Calculated properties

PBEsol+DMFT at 600 K with a fixed double counting, paramagnetic gives Al4 Fe1 Ni3 (space group Im$\bar{3}$m) (double counting: fixed, kelvin: 600) a paramagnet's gap by DMFT of 0.0 eV, a mass enhancement by DMFT of 1.60, an electronic heat capacity coefficient γ by DMFT, per formula unit of 18.7 mJ/(mol K²), a paramagnet's largest lasting local moment along one axis by DMFT of 0.60 μB and a largest instantaneous local moment along one axis by DMFT of 1.71 μB.
CHGNet 0.3.0 (machine-learned potential) gives Co2 I1 Li1 O6 (space group R3) (biaxially strained by +0.75% in the (10$\bar{1}$0) plane) (remark: doubtful: the cells may differ in a second way, such as a distortion that only some of them made, so their differences needn't come from the stated change) a volume of 10.7 Å³ per atom.
r2SCAN with HSE06 band edges predicts that Li$_{Mg}$ in B2 Mg1 O6 Sn1 (space group R$\bar{3}$) (remark: further charges may be stable) has a unpaired electrons (charge 0) of 1 and a unpaired electrons (charge -1) of 0.00.
DD-RSH-CAM predicts that V$_{O}$ in rubidium molybdenyl iodate (space group Pna2$_1$) (at (0.06, 0.52, 0.97), Wyckoff 4a) (remark: further charges may be stable) has a transition level above valence band (+2/+1) of 3.13 eV and a transition level below conduction band (+2/+1) of 1.99 eV.
HSE06 gives MgZrAuAg (space group F-43m) a density of states within about 0.2 eV of the Fermi level of 0.341 states/eV per atom and a mean Fermi velocity of 6.093 10⁵ m/s.
r2SCAN+rVV10 gives C2/m Sr2Ru3O10(100) on P6/mmm LaGa2(10-11) a work of separation of 3.28 J/m², a shortest distance across of 1.83 Å and a contact potential of 0.483 eV.
r2SCAN predicts that Ir2 Sc1 Ti2 (space group Cmcm) has a mean Bader basin volume (Sc) of 9.9 Å³, a mean Bader basin volume (Ti) of 11.7 Å³ and a mean Bader basin volume (Ir) of 23.4 Å³.
r2SCAN with HSE06 band edges predicts that Te$_{i}$ in F2 Sr2 Te1 (space group I4/mmm) (growth conditions most conducive to defect formation) (remark: further charges may be stable) has a formation energy with Fermi level at valence band top (charge 0) of 2.27 eV, a formation energy with Fermi level at valence band top (charge -1) of 4.65 eV and a formation energy with Fermi level at valence band top (charge -2) of 7.57 eV.
r2SCAN predicts that Pd8SnP2 (space group C2/m) has a states at Fermi level with spin-orbit coupling of 0.38 per eV per atom.
HSE06 predicts that Ce1 Na3 Pu2 Se6 (space group C2/m) has a theoretical band gap of 2.43 eV.
r2SCAN predicts that ZnSnSiO5 (space group Pnnm) has a formation energy of -2.13 eV per atom.
r2SCAN predicts that In7Ga4 (space group P-6m2) has a reflectance (450 nm) of 85 %, a reflectance (550 nm) of 86 %, a reflectance (633 nm) of 86 % and a reflectance (650 nm) of 86 %.